First-principles data

ZrHf₄Se₁₀ (space group #164); PBE+D3(BJ); unit cell volume 363.5 Å³; number of formula units Z 1
Pb₃InAu₂ (space group #115); r2SCAN; conventional cell volume (6 atoms) 163.3 Å³